Computed values

Ge4TeSe3 (R3m) by r2SCAN+rVV10 → volume per atom 24.4 Å3/atom
ditungsten boride (101) [I4/mcm]/disilicon dinitride oxide (100) [Cmc21] by r2SCAN+rVV10 → shortest interatomic distance across the interface 2.01 Å
Mo2GaC MAX phase, C-site S, 1 out of 8 by HSE → DOS near E_F (about ±0.4 eV) 0.386 states/eV per atom
CuZn2AlSe4 (I-42m), Se-site F, defect formation energy minimized over growth conditions by r2SCAN with HSE06 band edges → ΔH_f (E_F = E_VBM + E_g/2) 2.21 eV
KNa2Tl5Co4W4O20 (P1) by r2SCAN+U → volumetric mass density 6.67 g/cm³, decomposition energy ΔE_d (compound minus competing phases) 80 meV per atom
Li2VF5 (C2/c) by r2SCAN+U → C46 2.1 GPa
CsCo2RhCl8 (R-3) by r2SCAN+U+rVV10 → convex hull distance ΔE_hull 65 meV per atom, volumetric mass density 3.59 g/cm³
NaCo2F6 (C2/m) by r2SCAN+U → convex hull distance ΔE_hull 45 meV per atom, volumetric mass density 3.72 g/cm³
Ba2RuO5 (P4/mmm) by r²SCAN → largest spin magnetic moment in an atom-centered sphere 0.91 Bohr magnetons
CaMg2As2 (P-3m1), neutral As-site vacancy, As-rich conditions by r²SCAN → ΔE_f without atomic relaxation 4.63 eV
Cu6ZnAl3 (P3m1) by r²SCAN → volume per atom 14.1 Å3/atom
La2NiGe3 (Pmm2) by r²SCAN → V_zz at the Ni nucleus 4.46 ×10²¹ V/m², η_Q(Ni) 0.94, modulus of the nickel nuclear quadrupole coupling e²Qq/h 17.5 MHz, highest pure quadrupole resonance frequency of nickel 9.94 MHz